With DFT-r2SCAN, we obtain for Y2FeGaC in P4/mmm a states at the Fermi level of 0.42 per eV per atom.

With DFT-r2SCAN, we obtain for YbAuIn₂ in Cmcm a states at the Fermi level of 0.51 per eV per atom.

Calculations on Mg2In5Bi5 in C2/m with r2SCAN+rVV10 yield a states at the Fermi level of 0.32 per eV per atom.

Calculations on NbW₂Fe₉ in R3̄m with DFT-r2SCAN yield a states at the Fermi level of 0.87 per eV per atom.

With DFT-r2SCAN, we obtain for Au₃Zn₂Ga₂ in C2/m a states at the Fermi level of 0.30 per eV per atom.

Calculations on Sc₂Pd₉Au in P4/mmm with DFT-r2SCAN yield a states at the Fermi level of 0.87 per eV per atom.

With DFT-r2SCAN, we obtain for Y₇Ru₆Sn₂₃ in P3̄m1 a states at the Fermi level of 0.38 per eV per atom.

With DFT-r2SCAN, we obtain for Ni₃AuGa₂ in P4/mmm a states at the Fermi level of 0.46 per eV per atom.

Calculations on ScRh4CuAl2 in P4/mmm with DFT-r2SCAN yield a states at the Fermi level of 0.37 per eV per atom.

Calculations on Zr12ZnIn3 in P4/mmm with DFT-r2SCAN yield a states at the Fermi level of 0.86 per eV per atom.

With DFT-r2SCAN, we obtain for ThCr2Si2-type SmIr₂Si₂ a states at the Fermi level of 0.38 per eV per atom.

With r2SCAN+rVV10, we obtain for AgMg2GeSe4 in I-42m a states at the Fermi level of 0.34 per eV per atom.